DFT results

Calculations on ReRbO3 (Pm-3m, no. 221) with DFT-r2SCAN yield a conventional cell volume of 61.00 Å³ and a number of formula units Z of 1. With DFT (LDA), we obtain for RhIr2Te6 (C2/m) a conventional cell volume of 425.2 Å³ and a number of atoms in the cell of 18. Calculations on TiPtSi (Pnma) with PET-OMat-S (machine-learned potential) yield a conventional cell volume (Z = 4) of 179.5 Å³. With DFT-r2SCAN, we obtain for CaMgPH (P4/nmm) a conventional cell volume (Z = 2) of 139.8 Å³. With B3LYP, we obtain for ScCdPS (R3m, no. 160) a conventional cell volume (hexagonal axes) of 319.7 Å³ and a number of atoms in the cell of 12. Calculations on NiCoTa4 (I422, no. 97) with EAM (force field) yield a conventional cell volume of 187.0 Å³ and a number of atoms in the cell of 12. Calculations on SnGeO4 (P21/c, no. 14) with rigid-ion Morse (force field) yield a conventional cell volume of 119.9 Å³ and a number of formula units Z of 2. Calculations on NbCuF6 (R-3, no. 148) with B3LYP yield a conventional cell volume (hexagonal axes, 24 atoms) of 433.2 Å³. With DFT-PBE, we obtain for CsCl-type MgTm a conventional cell volume (2 atoms) of 52.82 Å³. With r²SCANh, we obtain for BiO(IO3) (Pca21) a conventional cell volume of 360.0 Å³, a number of atoms in the cell of 24 and a volume per atom of 15.00 Å³. Calculations on ZnAlBS4 (I-4) with DFT-r2SCAN yield a conventional cell volume (Z = 2) of 262.2 Å³ and a volume per atom of 18.73 Å³. With DFT-r2SCAN, we obtain for TiIrPtAu (Pmmm) a conventional cell volume (Z = 1) of 61.13 Å³ and a volume per atom of 15.28 Å³. With BEEF-vdW, we obtain for IrNiSi (P4/nmm) a conventional cell volume (6 atoms) of 75.90 Å³ and a volume per atom of 12.65 Å³. Calculations on Au (Fm-3m) with DFT-PBEsol yield a conventional cell volume (4 atoms) of 67.97 Å³. With PBE0, we obtain for TlRb3F6 (I4/mmm, no. 139) a conventional cell volume (Z = 2) of 469.8 Å³. With DFT-PBEsol, we obtain for CuLiBr2 (Pmn21, no. 31) a conventional cell volume (Z = 2) of 184.2 Å³.